Calculated properties

Cr-Mn-Co compound CrMn2Co [Fm-3m, cubic] / r2SCAN / absorption of a small sphere in water (400 to 700 nm) 8.4 μm²/μm³ / absorption of a small sphere in water (700 to 1350 nm) 3.7 μm²/μm³
hafnium ruthenium antimonide Hf5Ru6Sb [Immm, orthorhombic] / r2SCAN / absorption of a small sphere in water (400 to 700 nm) 8.9 μm²/μm³ / absorption of a small sphere in water (700 to 1350 nm) 2.9 μm²/μm³
Mg-Ag-Zn compound Mg2AgZn2 [C2/c, monoclinic] / r2SCAN / absorption of a small sphere in water (400 to 700 nm) 8.5 μm²/μm³ / absorption of a small sphere in water (700 to 1350 nm) 2.7 μm²/μm³
Ba-Sr-Pd compound BaSrPd [C2/m, monoclinic] / r2SCAN+rVV10 / absorption of a small sphere in water (400 to 700 nm) 34 μm²/μm³ / absorption of a small sphere in water (700 to 1350 nm) 9.4 μm²/μm³
Mn-Fe-Pt compound MnFePt6 [P4/mmm, tetragonal] / r2SCAN / absorption of a small sphere in water (400 to 700 nm) 11 μm²/μm³ / absorption of a small sphere in water (700 to 1350 nm) 3.5 μm²/μm³
ScTiCo [P-62m] / r2SCAN / absorption of a small sphere in water (400 to 700 nm) 9.7 μm²/μm³ / absorption of a small sphere in water (700 to 1350 nm) 4.8 μm²/μm³
YPtAl4 [Cmcm] / r2SCAN / absorption of a small sphere in water (400 to 700 nm) 13 μm²/μm³ / absorption of a small sphere in water (700 to 1350 nm) 4.5 μm²/μm³
yttrium magnesium antimonide Y2MgSb4 [P-4m2, tetragonal] / r2SCAN+rVV10 / absorption of a small sphere in water (400 to 700 nm) 14 μm²/μm³ / absorption of a small sphere in water (700 to 1350 nm) 8.3 μm²/μm³